{"formula": "BiSc3Te2", "sg": "R-3m", "xc": "r2SCAN+rVV10", "total spin moment per formula unit [μB]": 0.00}